Calculated properties

Cs2NaNbI6 (space group Fm-3m); r²SCAN+rVV10; unit cell volume (Z = 4) 1656 Å³